Calculated properties

compound, space group, experimental value, theory, computed band gap [eV]
orthorhombic Ba₃Al₂Sn₂, "Immm, No. 71", -, r2SCAN, 0.00
tetragonal Tl₂SnTe₅, "I4/mcm, No. 140", Tl2SnTe5 (phase not stated): band gap = 0.25 eV (Seebeck curve shape), HSE06, 0.30
orthorhombic copper disulfide, "Pnnm, No. 58", "CuS2 (pyrite, Pa-3): band gap = 0 eV (a metal, no gap)", PBE, 0.00
RbLiO, P4/nmm, -, r2SCAN+rVV10, 2.76